Simulation summary

| formula | symmetry | functional | flat-lens zone efficiency at λ = 633 nm [%] |
|---|---|---|---|
| rutile TiO2 | P42/mnm | Meep, on r2SCAN with the gap of HSE06 | 62 |